First-principles data

* AgSnSbTe3 [P21/m]: r2SCAN+rVV10 shifted to the HSE06 gap calculated onset above band gap 0.34 eV, onset of direct absorption at 10 per μm 1.16 eV, direct absorption at 589 nm 80 per μm, efficiency of an ideal solar cell 0.5 μm thick by direct absorption 15.0 %
* BaCoO3 [C2, monoclinic]: r2SCAN+U shifted to the HSE06 gap calculated onset above band gap 0.29 eV, onset of direct absorption at 10 per μm 2.44 eV, direct absorption at 589 nm 0.00 per μm, efficiency of an ideal solar cell 0.5 μm thick by direct absorption 14.0 %
* CsHgCl3 [P32, trigonal]: r2SCAN+rVV10 shifted to the HSE06 gap calculated onset above band gap 0.58 eV, onset of direct absorption at 10 per μm 3.72 eV, direct absorption at 589 nm 0.00 per μm, efficiency of an ideal solar cell 0.5 μm thick by direct absorption 6.7 %
* RbGdTe2 [R-3m, rhombohedral]: r2SCAN+rVV10 shifted to the HSE06 gap calculated onset above band gap 0.29 eV, onset of direct absorption at 10 per μm 2.79 eV, direct absorption at 589 nm 0.11 per μm, efficiency of an ideal solar cell 0.5 μm thick by direct absorption 14.7 %
* RbLiTeI6 [P312, trigonal]: r2SCAN+rVV10 shifted to the HSE06 gap calculated onset above band gap 0.01 eV, onset of direct absorption at 10 per μm 2.65 eV, direct absorption at 589 nm 0.00 per μm, efficiency of an ideal solar cell 0.5 μm thick by direct absorption 11.6 %
* Ag2HgSiSe2S2 [Fmm2, orthorhombic]: r2SCAN shifted to the HSE06 gap calculated onset above band gap 0.27 eV, onset of direct absorption at 10 per μm 2.43 eV, direct absorption at 589 nm 5.7 per μm, efficiency of an ideal solar cell 0.5 μm thick by direct absorption 23.7 %
* Ba3CrZr2O9 [C2/m, monoclinic]: r2SCAN+U shifted to the HSE06 gap calculated onset above band gap 0.64 eV, onset of direct absorption at 10 per μm 3.61 eV, direct absorption at 589 nm 0.00 per μm, efficiency of an ideal solar cell 0.5 μm thick by direct absorption 6.0 %
* Tl4Sc3NpSe8 [R-3m, rhombohedral]: r2SCAN+rVV10 shifted to the HSE06 gap calculated onset above band gap 0.04 eV, onset of direct absorption at 10 per μm 1.80 eV, direct absorption at 589 nm 7.3 per μm, efficiency of an ideal solar cell 0.5 μm thick by direct absorption 31.2 %
* dimorphite (As4S3): r2SCAN+rVV10 shifted to the HSE06 gap calculated onset above band gap 0.37 eV, onset of direct absorption at 10 per μm 3.41 eV, direct absorption at 589 nm 0.00 per μm, efficiency of an ideal solar cell 0.5 μm thick by direct absorption 3.4 %
* YbI2 [P-3m1, trigonal]: r2SCAN shifted to the HSE06 gap + spin-orbit coupling calculated onset above band gap 0.10 eV, onset of direct absorption at 10 per μm 2.66 eV, direct absorption at 589 nm 0.00 per μm, efficiency of an ideal solar cell 0.5 μm thick by direct absorption 10.0 %
* GdTa6Cl18 [R-3, rhombohedral]: r2SCAN+rVV10 shifted to the HSE06 gap calculated onset above band gap 1.21 eV, onset of direct absorption at 10 per μm 1.87 eV, direct absorption at 589 nm 1.3 per μm, efficiency of an ideal solar cell 0.5 μm thick by direct absorption 3.4 %
* LiBa2Si3 [Fddd, orthorhombic]: r2SCAN shifted to the HSE06 gap calculated onset above band gap 0.08 eV, onset of direct absorption at 10 per μm 0.82 eV, direct absorption at 589 nm 30 per μm, efficiency of an ideal solar cell 0.5 μm thick by direct absorption 6.8 %
* CsHgBr3 [P3121]: r2SCAN+rVV10 shifted to the HSE06 gap calculated onset above band gap 0.47 eV, onset of direct absorption at 10 per μm 3.10 eV, direct absorption at 589 nm 0.00 per μm, efficiency of an ideal solar cell 0.5 μm thick by direct absorption 9.5 %
* HgZnSe2 [Pna21, orthorhombic]: r2SCAN+rVV10 shifted to the HSE06 gap calculated onset above band gap 0.05 eV, onset of direct absorption at 10 per μm 2.61 eV, direct absorption at 589 nm 7.2 per μm, efficiency of an ideal solar cell 0.5 μm thick by direct absorption 30.7 %
* BaAg2ZrS4 [I222]: r2SCAN+rVV10 shifted to the HSE06 gap calculated onset above band gap 0.31 eV, onset of direct absorption at 10 per μm 2.96 eV, direct absorption at 589 nm 2.9 per μm, efficiency of an ideal solar cell 0.5 μm thick by direct absorption 19.3 %
* K4V2O5Se2 [C2/m, monoclinic]: r2SCAN shifted to the HSE06 gap calculated onset above band gap 0.19 eV, onset of direct absorption at 10 per μm 2.69 eV, direct absorption at 589 nm 0.00 per μm, efficiency of an ideal solar cell 0.5 μm thick by direct absorption 12.7 %